We ran the study of a defect in HSE06 (in r2SCAN's lattice, along one configuration coordinate) on the O_i defect in calcium molybdenum oxide Ca3MoO6 [R-3] and found that its full width at half-maximum W of the defect-related photoluminescence band at 300 K from HSE06 is 0.87 eV and its Huang-Rhys factor of the defect (HSE06) is 18.4.